First-principles data

Within DFT-PBEsol, BaSr2InO (P4/mmm) is found to have a cell volume of 143.4 Å³ and a number of formula units Z of 1. OsO2 (P2_1/c) was studied in DFT-PBEsol, where its volume of the unit cell equals 124.9 Å³ and its number of atoms in the cell equals 12. Sr8Sb5Cl (I-4) was studied in r²SCAN+rVV10, where its unit cell volume equals 972.2 Å³ and its number of formula units Z equals 2. Within PET-OMat-S (machine-learned potential), Ti2MoGa2 (P4/mbm) is found to have a volume of the conventional unit cell (Z = 2) of 159.4 Å³ and a volume per atom of 15.94 Å³. Tl2Hg3S4 (C2/c) was studied in r²SCAN+D4, where its volume of the unit cell equals 936.4 Å³, its number of formula units Z equals 4 and its volume per atom equals 26.01 Å³. Within r²SCAN+rVV10, NaBiS2 (R-3m) is found to have a unit cell volume (hexagonal axes) of 280.7 Å³ and a number of atoms in the cell of 12. Ta2W3VC6 (Cm) was studied in DFT-r2SCAN, where its volume of the conventional unit cell equals 254.4 Å³ and its number of atoms in the cell equals 24. Within DFT-PBEsol, MgZn4Se4Te (Imm2) is found to have a unit-cell volume of 483.4 Å³, a number of atoms in the cell of 20 and a volume per atom of 24.17 Å³. BaPd2As2 (P4/nmm) was studied in DFT-r2SCAN, where its cell volume (10 atoms) equals 211.5 Å³. Within DFT-r2SCAN, CsCl-type CsI (Pm-3m) is found to have a unit cell volume of 98.40 Å³, a number of formula units Z of 1 and a volume per atom of 49.20 Å³. Ga2NP (R3m) was studied in PET-OMat-S (machine-learned potential), where its unit cell volume (hexagonal axes) equals 193.6 Å³ and its number of formula units Z equals 3. Cs4Sb2I3Cl9 (Amm2) was studied in HSEsol, where its conventional cell volume equals 1282 Å³ and its number of formula units Z equals 2. TiAl6 (C2/m) was studied in DFT-PBEsol, where its cell volume V equals 227.3 Å³, its number of atoms in the cell equals 14 and its volume per atom equals 16.23 Å³. Cu2AlGaO4 (P-3m1) was studied in BLYP, where its unit cell volume equals 89.57 Å³ and its number of formula units Z equals 1. Within DFT-r2SCAN, Pt2FeIn (P4/mmm) is found to have a cell volume (Z = 1) of 63.48 Å³ and a volume per atom of 15.87 Å³. Within PBE+D3, chalcopyrite CuGaS2 (I-42d) is found to have a volume of the conventional unit cell (16 atoms) of 299.5 Å³ and a volume per atom of 18.72 Å³.